Simulation summary

1. AgMg2AlSe4 in I-42m, tetragonal, Ag 3d5/2 XPS peak: DFT-HSE06 core-electron binding energy (CEBE) measured from the VB top 364.65 eV
2. Ga3AlSb4 in P-43m, cubic, Ga 2p3/2 XPS peak: DFT-HSE06 core-electron binding energy (CEBE) measured from the VB top 1113.86 eV
3. zirconium pyrovanadate in Pa-3, cubic, O 1s XPS peak: DFT-HSE06 core-electron binding energy (CEBE) measured from the VB top 526.36 eV
4. Ba2BiCoO6 in I4/mmm, tetragonal, Ba 3d5/2 XPS peak: DFT-HSE06 core-electron binding energy (CEBE) measured from the VB top 773.44 eV